DFT results

formula, symmetry, system, functional, result
In1 S1, P6_3/mmc, "freestanding sheet, 4 layers", PBE+D3(BJ), energy of cleavage 0.3 J/m2
Sr2OsH6, Fm-3m, -, r2SCAN, volume per atom 12 Å3/atom